Ni2SiP [Pmc21] by the RPA on formation and cohesion (on r2SCAN's orbitals) => random-phase-approximation (RPA) formation energy -0.33 eV per atom, RPA cohesive energy 4.41 eV per atom
LaPd2Ga3 [P6/mmm, hexagonal] by the RPA on formation and cohesion (on r2SCAN's orbitals) => random-phase-approximation (RPA) formation energy -0.806 eV per atom